First-principles data

With r2SCAN, we obtain for tetragonal intermetallic FeCuSn4 (space group I4/mcm, no. 140) (remark: metallic, and in good metals electrons carry most of the heat) a B/G of 2.53, a longitudinal wave velocity of 3.66 km s⁻¹, a transverse speed of sound of 1.86 km s⁻¹, an average sound velocity of 2.09 km s⁻¹, a Debye temperature θ_D of 228 K and a minimum lattice thermal conductivity κ_min of 0.55 W/mK.
Calculations on SrCo2GaN (space group Cmcm) with r2SCAN (remark: metallic, and in good metals electrons carry most of the heat) yield a B/G of 1.69, a longitudinal wave velocity of 5.18 km s⁻¹, a transverse speed of sound of 2.98 km s⁻¹, an average sound velocity of 3.31 km s⁻¹, a Debye temperature θ_D of 400 K and a minimum lattice thermal conductivity κ_min of 1.0 W/mK.
With r2SCAN, we obtain for La5RuGa2 (space group Pbam) (remark: metallic, and in good metals electrons carry most of the heat) a B/G of 2.75, a longitudinal wave velocity of 3.24 km s⁻¹, a transverse speed of sound of 1.61 km s⁻¹, an average sound velocity of 1.80 km s⁻¹, a Debye temperature θ_D of 174 K and a minimum lattice thermal conductivity κ_min of 0.38 W/mK.
With r2SCAN+U, we obtain for Mn3CrO6 (space group R-3) a B/G of 2.05, a longitudinal wave velocity of 8.01 km s⁻¹, a transverse speed of sound of 4.35 km s⁻¹, an average sound velocity of 4.86 km s⁻¹, a Debye temperature θ_D of 665 K and a minimum lattice thermal conductivity κ_min of 2.0 W/mK.
Calculations on tetragonal BaCu2O2 (barium copper oxide) (space group I4_1/amd, no. 141) with r2SCAN yield a B/G of 3.36, a longitudinal wave velocity of 4.22 km s⁻¹, a transverse speed of sound of 1.95 km s⁻¹, an average sound velocity of 2.19 km s⁻¹, a Debye temperature θ_D of 257 K and a minimum lattice thermal conductivity κ_min of 0.70 W/mK.
Calculations on tetragonal MnGa2Se4 (manganese gallium selenide) (space group P-42m, no. 111) with r2SCAN+rVV10 yield a B/G of 2.07, a longitudinal wave velocity of 3.92 km s⁻¹, a transverse speed of sound of 2.13 km s⁻¹, an average sound velocity of 2.37 km s⁻¹, a Debye temperature θ_D of 243 K and a minimum lattice thermal conductivity κ_min of 0.54 W/mK.
With r2SCAN, we obtain for Sc4ZrZn5 (space group P4/mmm) (remark: metallic, and in good metals electrons carry most of the heat) a B/G of 1.76, a longitudinal wave velocity of 5.35 km s⁻¹, a transverse speed of sound of 3.04 km s⁻¹, an average sound velocity of 3.38 km s⁻¹, a Debye temperature θ_D of 381 K and a minimum lattice thermal conductivity κ_min of 0.91 W/mK.
Calculations on tetragonal intermetallic LaMg4Rh2 (space group P4_2/mnm, no. 136) with r2SCAN (remark: metallic, and in good metals electrons carry most of the heat) yield a B/G of 2.87, a longitudinal wave velocity of 4.44 km s⁻¹, a transverse speed of sound of 2.16 km s⁻¹, an average sound velocity of 2.43 km s⁻¹, a Debye temperature θ_D of 265 K and a minimum lattice thermal conductivity κ_min of 0.65 W/mK.
Calculations on tetragonal ordered Ba0.2Sr0.8In (space group P4/mmm, no. 123) with r2SCAN (remark: metallic, and in good metals electrons carry most of the heat) yield a B/G of 1.28, a longitudinal wave velocity of 3.23 km s⁻¹, a transverse speed of sound of 2.00 km s⁻¹, an average sound velocity of 2.21 km s⁻¹, a Debye temperature θ_D of 201 K and a minimum lattice thermal conductivity κ_min of 0.38 W/mK.
With r2SCAN, we obtain for TbCl2F (space group C2/c) a B/G of 2.48, a longitudinal wave velocity of 4.43 km s⁻¹, a transverse speed of sound of 2.27 km s⁻¹, an average sound velocity of 2.54 km s⁻¹, a Debye temperature θ_D of 275 K and a minimum lattice thermal conductivity κ_min of 0.66 W/mK.
Calculations on tetragonal BaCuSb (barium copper antimonide) (space group I4_1md, no. 109) with r2SCAN+rVV10 yield a B/G of 1.60, a longitudinal wave velocity of 3.86 km s⁻¹, a transverse speed of sound of 2.25 km s⁻¹, an average sound velocity of 2.50 km s⁻¹, a Debye temperature θ_D of 244 K and a minimum lattice thermal conductivity κ_min of 0.50 W/mK.
Calculations on hexagonal intermetallic Ba4RhCu2Zn (space group P-6m2, no. 187) with r2SCAN+rVV10 (remark: metallic, and in good metals electrons carry most of the heat) yield a B/G of 3.56, a longitudinal wave velocity of 2.32 km s⁻¹, a transverse speed of sound of 1.05 km s⁻¹, an average sound velocity of 1.18 km s⁻¹, a Debye temperature θ_D of 107 K and a minimum lattice thermal conductivity κ_min of 0.23 W/mK.
Calculations on hexagonal La3ZnAlS7 (lanthanum zinc aluminum sulfide) (space group P6_3, no. 173) with r2SCAN yield a B/G of 2.05, a longitudinal wave velocity of 4.73 km s⁻¹, a transverse speed of sound of 2.57 km s⁻¹, an average sound velocity of 2.87 km s⁻¹, a Debye temperature θ_D of 299 K and a minimum lattice thermal conductivity κ_min of 0.67 W/mK.
With r2SCAN, we obtain for hexagonal intermetallic Ho5NiPb3 (space group P6_3/mcm, no. 193) (remark: metallic, and in good metals electrons carry most of the heat) a B/G of 1.76, a longitudinal wave velocity of 3.30 km s⁻¹, a transverse speed of sound of 1.88 km s⁻¹, an average sound velocity of 2.09 km s⁻¹, a Debye temperature θ_D of 209 K and a minimum lattice thermal conductivity κ_min of 0.44 W/mK.
Calculations on double perovskite Ba2CaTeO6 with r2SCAN yield a B/G of 1.64, a longitudinal wave velocity of 5.96 km s⁻¹, a transverse speed of sound of 3.46 km s⁻¹, an average sound velocity of 3.83 km s⁻¹, a Debye temperature θ_D of 464 K and a minimum lattice thermal conductivity κ_min of 1.2 W/mK.
Calculations on orthorhombic intermetallic Y6Ir5Ag (space group Immm, no. 71) with r2SCAN (remark: metallic, and in good metals electrons carry most of the heat) yield a B/G of 2.88, a longitudinal wave velocity of 4.13 km s⁻¹, a transverse speed of sound of 2.01 km s⁻¹, an average sound velocity of 2.26 km s⁻¹, a Debye temperature θ_D of 246 K and a minimum lattice thermal conductivity κ_min of 0.61 W/mK.